With PBEsol, we obtain for monoclinic Na2Se5 (sodium selenide) (space group C2/m) a G_VRH of 7.45 GPa, a polycrystalline Young's modulus (Hill) of 20.58 GPa, an isotropic Poisson ratio (VRH) of 0.380, a polycrystalline longitudinal sound velocity of 2.986 km s⁻¹, a polycrystalline transverse sound velocity of 1.313 km s⁻¹ and a Debye temperature derived from elastic moduli of 152.6 K.

With HSE06, we obtain for rhombohedral Ge6Se3SnTe4 (space group R3m) a calculated minimum direct band gap of 0.644 eV.

Calculations on a LaScO3/BaSnO3 heterostructure, pseudomorphic on BaSnO3(001) with a dielectric-dependent hybrid + SOC (remark: this method failed a lab check: barrier for electrons) yield a conduction band offset Ec(BaSnO3) − Ec(LaScO3) of -3.51 eV.

With HSE06, we obtain for BaGaAlTe4 (space group P4/nbm) a calculated Eg of 1.67 eV.

Calculations on triclinic As2Cu5O10 (space group P-1) with r²SCAN+U yield an enthalpy of formation of -1.08 eV/atom.

Calculations on RbPb2BiCl8 (space group P2/m) with r²SCAN+rVV10 yield a rubidium electric field gradient (Vzz) of 2.70 ×10²¹ V/m², an asymmetry parameter of the electric field gradient at Rb of 0.22, an absolute value of eQV_zz/h at the rubidium nucleus of 8.72 MHz, a maximum rubidium nuclear quadrupole resonance (NQR) frequency of 4.39 MHz, a lead electric field gradient (Vzz) of 11.2 ×10²¹ V/m² and an asymmetry parameter of the electric field gradient at Pb of 0.85.

With r²SCAN+rVV10 shifted to the HSE06 gap, we obtain for monoclinic Cs2Cu2USe4 (cesium copper uranium selenide) (space group C2/m) an index of refraction at 589 nm almost perpendicular to the ab-plane of 2.43, a refractive index at 589 nm for light polarized at 5° to a of 3.02 and a refractive index n along [010] at λ = 589 nm of 3.11.

With r²SCAN+U and HSE06, we obtain for CoFeF5 (space group Immm) a static dielectric constant of 11.4.

With r²SCAN+rVV10, we obtain for TiP2Se6 (space group R3) a second-order elastic constant C11 of 62.8 GPa, a second-order elastic constant C12 of 19.5 GPa, a second-order elastic constant C13 of 2.2 GPa, a second-order elastic constant C33 of 26.8 GPa, a second-order elastic constant C44 of 7.5 GPa and a second-order elastic constant C14 of -0.4 GPa.

With HSE06, we obtain for trigonal MgSTeZn (space group P3m1) a magnetic moment per atom of 0.00 μ_B/atom.

Calculations on monoclinic MgCr3O9 (magnesium chromium oxide) (space group Cc) with r²SCAN+U shifted to the HSE06 gap yield a calculated absorption onset relative to the band gap of 0.01 eV, a threshold energy for direct absorption of 10 per micrometer of 2.37 eV, an optical absorption coefficient for vertical transitions at a wavelength of 589 nm of 0.00 per μm and a η_max of an ideal 0.5 μm thick solar cell (direct transitions only) of 16.3 %.

Calculations on tetragonal GeHfO4 (space group I41/amd) with r2SCAN yield a root-mean-square displacement of Hf along one axis at 0 K of 0.027 angstrom, a root-mean-square displacement of Ge along one axis at 0 K of 0.032 angstrom and a root-mean-square displacement of O along one axis at 0 K of 0.055 angstrom.

With r²SCAN+rVV10, we obtain for triclinic C14H11ClN2OS (space group P-1) a second-order elastic constant C11 of 13.9 GPa, a second-order elastic constant C12 of 9.2 GPa, a second-order elastic constant C13 of 8.8 GPa, a second-order elastic constant C22 of 19.5 GPa, a second-order elastic constant C23 of 7.3 GPa and a second-order elastic constant C33 of 31.9 GPa.

Calculations on hexagonal AgMnS2 (silver manganese sulfide) (space group P63/mmc) with r2SCAN yield an Ag 4d projected DOS at the Fermi level (states/eV per Ag atom) of 0.066, a Mn 3d projected DOS at the Fermi level (states/eV per Mn atom) of 0.67 and a S 3p projected DOS at the Fermi level (states/eV per S atom) of 0.52.

Calculations on O vacancy in Li2O2 (space group C2/m) (in equilibrium with the phases into which the crystal would decompose) with r²SCAN with HSE06 band edges yield a formation energy in the 0 charge state with the Fermi level at the valence band maximum of 0.71 eV and a formation energy in the -1 charge state with the Fermi level at the valence band maximum of 3.34 eV.

With r²SCAN+rVV10, we obtain for monoclinic C4H10N12O2 (space group Cc) an E_hull of 366 meV atom⁻¹, a cohesive energy of 4.21 eV/atom and a D_calc of 1.71 g cm⁻³.

With r²SCAN shifted to the HSE06 gap, we obtain for Ba6PtTi5O18 (space group P3m1) a no(589 nm) of 2.28 and an index of refraction along c at a wavelength of 589 nm of 2.30.

Calculations on n-type conduction in rhombohedral CaCsN3O6 (space group R3) with HSE06 + SOC (remark: The electrons are so heavy that they may hop rather than move in bands, which the calculation assumes) yield a thermoelectric power (TEP) at 300 K with doping of 1e+18 per cubic centimetre of -743 μV/K, a thermoelectric power (TEP) at 300 K with doping of 1e+19 per cubic centimetre of -545 μV/K, a thermoelectric power (TEP) at 300 K with doping of 1e+20 per cubic centimetre of -348 μV/K and a thermoelectric power (TEP) at 300 K with doping of 1e+21 per cubic centimetre of -159 μV/K.

With HSE06, we obtain for the neutral point defect In_Yb in tetragonal YbCoIn5 intermetallic (space group P4/mmm) (supercell size: 28 atoms, reference: pure elements) (remark: doubtful: it includes the strain energy of another functional's geometry) a defect formation enthalpy ΔHf of 2.67 eV.

Calculations on cubic Y2Pt6B (yttrium platinum boride) (space group Fm-3m) with r2SCAN yield a density of states at the Fermi energy including spin-orbit interaction of 0.85 per eV per atom and a binding energy per atom relative to free atoms (SOC included) of 6.02 eV/atom.

Calculations on the (0001) facet of hexagonal Y3IrCu2Al3 intermetallic (space group P-62m) (Cu2Al3 termination above Y3Ir) with r2SCAN yield a work function of 4.16 eV.

Calculations on tetragonal Ba2PdAu3Sb4 (barium palladium gold antimonide) (space group P-4m2) with r²SCAN+rVV10 yield a C_abs/V of a small sphere in water (400–700 nm) of 18 μm²/μm³ and a C_abs/V of a small sphere in water (700–1350 nm) of 9.1 μm²/μm³.

With r2SCAN, we obtain for rhombohedral C2InKO6 (space group R-3) (biaxially strained by -0.8% in the (0001) plane) a lowest zone-center optical phonon frequency (negative if imaginary) of 103.9 cm⁻¹, a direction-averaged optical dielectric constant of 2.608, a zero-frequency electronic refractive index (directional average) of 1.615 and a birefringence Δn (ne − no) of -0.217.

Calculations on orthorhombic O13Pb6Sb2 (space group Imm2) with r2SCAN yield a mean net atomic charge of Pb from Bader analysis of 1.66 e, a mean net atomic charge of Sb from Bader analysis of 3.07 e and a mean net atomic charge of O from Bader analysis of -1.24 e.